Computed values

According to r²SCAN+rVV10 with HSE06 band edges, calcium peroxide (001) with a CaMg₂Sb₂ (0001) overlayer has a ΔE_v (CaMg₂Sb₂ relative to CaO₂) of 2.66 eV and a ΔE_c (CaMg₂Sb₂ relative to CaO₂) of -1.28 eV.
According to r²SCAN+rVV10 with HSE06 band edges, cubic boron nitride (100) with an ilmenite-type calcium stannate (011̄2) overlayer has a ΔE_v (CaSnO₃ relative to BN) of -2.76 eV and a ΔE_c (CaSnO₃ relative to BN) of -3.74 eV.
According to r²SCAN+rVV10 with dielectric-dependent hybrid r²SCAN band edges, silver indium sulfide (110) with a cadmium tin phosphide (110) overlayer (remark: not checked against measurements) has a ΔE_v (CdSnP₂ relative to AgInS₂) of 0.64 eV and a ΔE_c (CdSnP₂ relative to AgInS₂) of 0.17 eV.
According to r²SCAN+rVV10 with HSE06 band edges, cubic zirconia (111) with a potassium azide (100) overlayer has a ΔE_v (KN₃ relative to ZrO₂) of 0.39 eV and a ΔE_c (KN₃ relative to ZrO₂) of 0.91 eV.
At the r²SCAN+rVV10 with HSE06 band edges level, tetragonal germanium dioxide (100) with a lithium fluoride (100) overlayer, fit 2 shows a ΔE_v (LiF relative to GeO₂) of -0.837 eV and a ΔE_c (LiF relative to GeO₂) of 7.26 eV.
At the r²SCAN+rVV10 with HSE06 band edges level, beryllium sulfide (110) with a copper gallium diselenide (101) overlayer shows a ΔE_v (CuGaSe₂ relative to BeS) of 1.65 eV and a ΔE_c (CuGaSe₂ relative to BeS) of -1.07 eV.
At the r²SCAN+rVV10 with HSE06 band edges level, AlGaAs₂ (001) [zincblende (100)] with a titanium dioxide (100) [P4₂/mnm] overlayer shows a ΔE_v (TiO₂ relative to AlGaAs₂) of -2.60 eV and a ΔE_c (TiO₂ relative to AlGaAs₂) of -0.980 eV.
At the r²SCAN+rVV10 with HSE06 band edges level, R-3m CdCN2(01-12) on I4/mmm Sr3Ti2O7(001) shows a ΔE_v (CdCN₂ relative to Sr₃Ti₂O₇) of 0.57 eV and a ΔE_c (CdCN₂ relative to Sr₃Ti₂O₇) of 0.72 eV.
According to r²SCAN+rVV10 with HSE06 band edges, C2/c ZnSiO3(100) on P-3m1 MgO2H2(0001) has a ΔE_v (ZnSiO₃ relative to MgO₂H₂) of 1.12 eV and a ΔE_c (ZnSiO₃ relative to MgO₂H₂) of 0.125 eV.
According to r²SCAN+rVV10 with HSE06 band edges, Cu₂CdSiTe₄ (110) with a titanium trisulfide (001) overlayer has a ΔE_v (TiS₃ relative to Cu₂CdSiTe₄) of -0.597 eV and a ΔE_c (TiS₃ relative to Cu₂CdSiTe₄) of -0.650 eV.
According to r²SCAN+rVV10 with HSE06 band edges, titanium dioxide (110) [P4₂/mnm] with an InGaO₃ (0001) overlayer has a ΔE_v (InGaO₃ relative to TiO₂) of -0.375 eV and a ΔE_c (InGaO₃ relative to TiO₂) of -0.453 eV.
According to r²SCAN+rVV10 with HSE06 band edges, scandium(III) sulfide (001) with a rhombohedral germanium telluride (112̄0) overlayer has a ΔE_v (GeTe relative to Sc₂S₃) of 1.40 eV.
At the r²SCAN+rVV10 with HSE06 band edges level, Rb₂Se₃ (110) with a potassium triselenide (110) overlayer shows a ΔE_v (K₂Se₃ relative to Rb₂Se₃) of -0.0554 eV and a ΔE_c (K₂Se₃ relative to Rb₂Se₃) of -0.116 eV.
At the r²SCAN+rVV10 with HSE06 band edges level, R-3 BaSnF6(01-12) on F-43m InP(110) shows a ΔE_v (BaSnF₆ relative to InP) of -5.57 eV and a ΔE_c (BaSnF₆ relative to InP) of 0.802 eV.
At the r²SCAN+rVV10 with HSE06 band edges level, calcium tungstate (112) with a thorium disulfide (001) overlayer shows a ΔE_v (ThS₂ relative to CaWO₄) of 3.41 eV and a ΔE_c (ThS₂ relative to CaWO₄) of -0.524 eV.
According to r²SCAN+rVV10, AlGaAs₂ (100) [zincblende (110)] with a magnesium germanium arsenide (110) overlayer (remark: not checked against measurements) has a ΔE_v (MgGeAs₂ relative to AlGaAs₂) of -0.07 eV and a ΔE_c (MgGeAs₂ relative to AlGaAs₂) of -0.23 eV.
At the r²SCAN+rVV10 with HSE06 band edges level, strontium selenide (100) with a sodium chloride (100) overlayer shows a ΔE_v (NaCl relative to SrSe) of -3.11 eV and a ΔE_c (NaCl relative to SrSe) of 0.638 eV.
According to r²SCAN+rVV10 with HSE06 band edges, AgIn₅Se₈ (001) with a sodium chloride (100) overlayer, fit 2 has a ΔE_v (NaCl relative to AgIn₅Se₈) of -1.85 eV and a ΔE_c (NaCl relative to AgIn₅Se₈) of 3.65 eV.
According to r²SCAN+rVV10 with HSE06 band edges, copper indium diselenide (101) with a cadmium germanium arsenide (101) overlayer, fit 2 (remark: this method missed its lab check) has a ΔE_v (CdGeAs₂ relative to CuInSe₂) of 0.68 eV and a ΔE_c (CdGeAs₂ relative to CuInSe₂) of 0.39 eV.
At the r²SCAN+rVV10 with HSE06 band edges level, Fd-3m Si(100) on Pm-3m SrZrO3(100) shows a ΔE_v (Si relative to SrZrO₃) of 3.29 eV and a ΔE_c (Si relative to SrZrO₃) of -0.447 eV.
According to r²SCAN+rVV10 with HSE06 band edges, Fm-3m SrF2(110) on C2/m MgV2O6(001) has a ΔE_v (SrF₂ relative to MgV₂O₆) of -2.21 eV and a ΔE_c (SrF₂ relative to MgV₂O₆) of 2.88 eV.
According to HSE, cadmium tin arsenide (110) with an InGaAs₂ (100) [zincblende (110)] overlayer (remark: not checked against measurements) has a ΔE_v (InGaAs₂ relative to CdSnAs₂) of -0.03 eV and a ΔE_c (InGaAs₂ relative to CdSnAs₂) of 0.37 eV.
According to r²SCAN+rVV10 with HSE06 band edges, yttrium oxyfluoride (0001) with a ZnPdF₆ (0001) overlayer has a ΔE_v (ZnPdF₆ relative to YOF) of -2.60 eV and a ΔE_c (ZnPdF₆ relative to YOF) of -5.36 eV.
According to r²SCAN+rVV10 with HSE06 band edges, lanthanum hafnate (110) with an aluminum antimonide (110) overlayer has a ΔE_v (AlSb relative to La₂Hf₂O₇) of 2.96 eV and a ΔE_c (AlSb relative to La₂Hf₂O₇) of -1.39 eV.